Simulation summary

r2SCAN+U gives Ni(O<sub>2</sub>)F in C222<sub>1</sub> a mean Bader atomic volume of nickel of 8.7 Å^3, a mean Bader atomic volume of oxygen of 10.1 Å^3 and a mean Bader atomic volume of fluorine of 10.9 Å^3.
r2SCAN+rVV10 gives C<sub>8</sub>H<sub>11</sub>Cl<sub>2</sub>NPtSe in P-1 a mean Bader atomic volume of nitrogen of 10.8 Å^3, a mean Bader atomic volume of hydrogen of 5.6 Å^3, a mean Bader atomic volume of platinum of 21.2 Å^3, a mean Bader atomic volume of carbon of 10.6 Å^3, a mean Bader atomic volume of selenium of 22.9 Å^3 and a mean Bader atomic volume of chlorine of 30.4 Å^3.
r2SCAN predicts that NZP-type KZr<sub>2</sub>(AsO<sub>4</sub>)<sub>3</sub> has a mean Bader atomic volume of potassium of 21.7 Å^3, a mean Bader atomic volume of zirconium of 10.1 Å^3, a mean Bader atomic volume of arsenic of 7.8 Å^3 and a mean Bader atomic volume of oxygen of 17.9 Å^3.
r2SCAN predicts that YZr<sub>4</sub>Co<sub>5</sub> in P4/mmm has a mean Bader atomic volume of yttrium of 15.6 Å^3, a mean Bader atomic volume of zirconium of 14.4 Å^3 and a mean Bader atomic volume of cobalt of 19.5 Å^3.
r2SCAN gives BaMg<sub>3</sub>In<sub>2</sub> in P6<sub>3</sub>/mmc a mean Bader atomic volume of barium of 32.0 Å^3, a mean Bader atomic volume of magnesium of 11.2 Å^3 and a mean Bader atomic volume of indium of 54.0 Å^3.
r2SCAN+rVV10 gives C<sub>7</sub>H<sub>10</sub>F<sub>6</sub>O<sub>3</sub> in P2<sub>1</sub> a mean Bader atomic volume of carbon of 5.8 Å^3, a mean Bader atomic volume of hydrogen of 4.8 Å^3, a mean Bader atomic volume of oxygen of 15.6 Å^3 and a mean Bader atomic volume of fluorine of 14.9 Å^3.
r2SCAN gives Ti4NiPd in P4/mmm a mean Bader atomic volume of nickel of 18.0 Å^3 and a mean Bader atomic volume of palladium of 21.1 Å^3.
r2SCAN+rVV10 gives C<sub>6</sub>H<sub>13</sub>Cl<sub>2</sub>NO<sub>2</sub>PtS in P-1 a mean Bader atomic volume of chlorine of 31.8 Å^3.
r2SCAN gives Co8RuSe8 in Fm-3m a mean Bader atomic volume of cobalt of 12.0 Å^3, a mean Bader atomic volume of ruthenium of 15.9 Å^3 and a mean Bader atomic volume of selenium of 21.5 Å^3.
r2SCAN predicts that K<sub>3</sub>NaP<sub>2</sub>O<sub>7</sub> in C222<sub>1</sub> has a mean Bader atomic volume of potassium of 20.1 Å^3, a mean Bader atomic volume of sodium of 8.9 Å^3, a mean Bader atomic volume of phosphorus of 2.9 Å^3 and a mean Bader atomic volume of oxygen of 18.1 Å^3.
r2SCAN+rVV10 predicts that C<sub>16</sub>H<sub>16</sub>FNO<sub>3</sub> in P2<sub>1</sub> has a mean Bader atomic volume of carbon of 9.8 Å^3, a mean Bader atomic volume of hydrogen of 6.4 Å^3, a mean Bader atomic volume of oxygen of 13.2 Å^3, a mean Bader atomic volume of nitrogen of 16.2 Å^3 and a mean Bader atomic volume of fluorine of 17.0 Å^3.
r2SCAN gives Ba3EuPa2O9 in C2 a mean Bader atomic volume of barium of 24.8 Å^3, a mean Bader atomic volume of europium of 17.4 Å^3, a mean Bader atomic volume of protactinium of 15.7 Å^3 and a mean Bader atomic volume of oxygen of 15.4 Å^3.
r2SCAN gives Ru2AuAl3 in Cmmm a mean Bader atomic volume of ruthenium of 22.5 Å^3, a mean Bader atomic volume of gold of 22.5 Å^3 and a mean Bader atomic volume of aluminum of 5.2 Å^3.
r2SCAN predicts that SrSO<sub>4</sub> in Cmcm has a mean Bader atomic volume of strontium of 16.9 Å^3, a mean Bader atomic volume of sulfur of 3.5 Å^3 and a mean Bader atomic volume of oxygen of 16.7 Å^3.
r2SCAN predicts that In<sub>4</sub>Sn<sub>5</sub> in C2/m has a mean Bader atomic volume of indium of 25.8 Å^3 and a mean Bader atomic volume of tin of 28.3 Å^3.
r2SCAN predicts that LaZn<sub>4</sub>Ga<sub>2</sub> in Cmmm has a mean Bader atomic volume of lanthanum of 22.8 Å^3, a mean Bader atomic volume of zinc of 16.1 Å^3 and a mean Bader atomic volume of gallium of 19.3 Å^3.
r2SCAN predicts that tetragonal CsAg2CeF8 in I422 has a mean Bader atomic volume of cesium of 33.6 Å^3, a mean Bader atomic volume of silver of 19.8 Å^3, a mean Bader atomic volume of cerium of 14.7 Å^3 and a mean Bader atomic volume of fluorine of 14.9 Å^3.
r2SCAN gives Zr<sub>2</sub>Pd<sub>4</sub>ZnAl in P-3m1 a mean Bader atomic volume of zirconium of 14.2 Å^3, a mean Bader atomic volume of palladium of 21.3 Å^3, a mean Bader atomic volume of zinc of 13.8 Å^3 and a mean Bader atomic volume of aluminum of 8.6 Å^3.
r2SCAN gives MnTa<sub>2</sub>Te<sub>4</sub> in C2/m a mean Bader atomic volume of manganese of 13.8 Å^3, a mean Bader atomic volume of tantalum of 16.4 Å^3 and a mean Bader atomic volume of tellurium of 31.8 Å^3.
r2SCAN+rVV10 gives SrAu2S2 in I41/amd a mean Bader atomic volume of strontium of 18.7 Å^3, a mean Bader atomic volume of gold of 25.2 Å^3 and a mean Bader atomic volume of sulfur of 24.7 Å^3.
r2SCAN+rVV10 predicts that RuBr<sub>3</sub> in P6<sub>3</sub>/mcm has a mean Bader atomic volume of ruthenium of 14.0 Å^3 and a mean Bader atomic volume of bromine of 30.0 Å^3.
r2SCAN predicts that ZrTi<sub>3</sub>Nb<sub>3</sub> in P2<sub>1</sub>/m has a mean Bader atomic volume of zirconium of 17.0 Å^3, a mean Bader atomic volume of titanium of 13.8 Å^3 and a mean Bader atomic volume of niobium of 23.4 Å^3.
r2SCAN+U predicts that BaNi(PO<sub>4</sub>)<sub>2</sub> in P-3 has a mean Bader atomic volume of barium of 23.6 Å^3, a mean Bader atomic volume of nickel of 6.5 Å^3, a mean Bader atomic volume of phosphorus of 2.9 Å^3 and a mean Bader atomic volume of oxygen of 13.9 Å^3.
r2SCAN predicts that Y<sub>2</sub>Pd<sub>3</sub>Ge<sub>2</sub> in C2/m has a mean Bader atomic volume of yttrium of 15.3 Å^3, a mean Bader atomic volume of palladium of 20.5 Å^3 and a mean Bader atomic volume of germanium of 19.4 Å^3.